Calculated properties

We ran DFT-r2SCAN on LaNi2Ga9 (No. 191) and found that its volume is 17.3 Å³ per atom.
When a 2D form of indium sulfide (No. 55) (1L nanosheet) is calculated with HISS, the surface electron affinity is 4.10 eV.